Computed values

At the vdW-DF3-opt2 level, CaAuCd3 (space group I4mm) shows a unit-cell volume of 236.8 Å³ and a number of atoms in the cell of 10.

According to r²SCAN, Ba2Cu3O5 (space group Cmmm) has a unit-cell volume (20 atoms) of 299.1 Å³ and a volume per atom of 14.96 Å³.

According to r²SCAN, CaPdS2O (space group Cmcm) has a unit-cell volume of 350.0 Å³, a number of formula units Z of 4 and a volume per atom of 17.50 Å³.

According to r²SCAN, B2 YIr has a unit-cell volume of 39.88 Å³, a number of formula units Z of 1 and a volume per atom of 19.94 Å³.